Simulation summary

At the DFT (r2SCAN) level, YPdAsO in No. 129 shows a conventional cell volume of 134.2 Å³, a number of formula units Z of 2 and a volume per atom of 16.78 Å³.